Simulation summary

With GGA-PBEsol, we obtain for BiGaTeO6 in P312, no. 149 a mass per unit volume of 7.20 g/cm³ and a decomposition energy (negative if stable) of -27 meV atom⁻¹.